At the HSE06 + SOC level, electrons in LaAg3S3 in R-3 shows a maximum S²σ/τ at room temperature of 2.1 ×10¹⁰ W/(m K² s), a maximum S²σ/τ at 600 K of 5.7 ×10¹⁰ W/(m K² s) and a maximum S²σ/τ at 900 K of 9.9 ×10¹⁰ W/(m K² s).
At the DFT-r2SCAN level, tetragonal Ta5Fe4P4 in #87 shows a volume per atom of 13 Å³/atom.
At the Meep, on r2SCAN level, tetragonal MnNi6As in #123 shows an extinction ratio of the wire-grid polariser at a wavelength of 365 nm of 27.0 dB and a WGP transmittance at 365 nm of 68 %.
At the DFT-HSE06 level, Rh3Ni3Ru2Al8 in P4/mmm (P4/mmm order with 83% unlike pairs) shows a calculated band gap E_g of 0.0 eV.
At the r2SCAN+rVV10 with HSE06 band edges level, palmierite-type Ba3V2O8(0001) grown on rhombohedral Al2O3(0001) shows a VBM of Ba3V2O8 relative to Al2O3 of 0.0157 eV and a CBM of Ba3V2O8 relative to Al2O3 of -2.84 eV.
At the DFT (LDA) level, monoclinic In2Al4AsP3Sb2 in #5 shows a volume per atom of 24 Å³/atom.
At the DFT-r2SCAN level, tetragonal Ti5AlSb2 (100) in #140 (outermost layer Ti, subsurface Sb) shows a direction-averaged surface stress (tensile positive) of 1.6 N/m.
At the DFT-r2SCAN level, tetragonal Pt7InSi2 in #139 shows an average Bader charge of Pt of -0.64 e, an average Bader charge of In of 1.14 e and an average Bader charge of Si of 1.67 e.
According to r2SCAN + SOC, positive charge carriers (holes) in trigonal Ba2H3Br in #164 has a Seebeck coefficient (1e+18 cm⁻³ doping, 600 K) of 557 μV/K, a Seebeck coefficient (1e+19 cm⁻³ doping, 600 K) of 359 μV/K, a Seebeck coefficient (1e+20 cm⁻³ doping, 600 K) of 165 μV/K and a Seebeck coefficient (1e+21 cm⁻³ doping, 600 K) of 26 μV/K.
At the AM05+SOC level, cubic YNi2 in #227 (parent lattice: CmNi2) shows a net spin moment of 0.0 μ_B/atom.
At the DFT-HSE06 level, orthorhombic rhodium oxyhydroxide in #31 shows a calculated band gap E_g of 2.8 eV.
According to DFT-HSE06, monoclinic ZrPdSi in #11 has a calculated band gap E_g of 0.0 eV.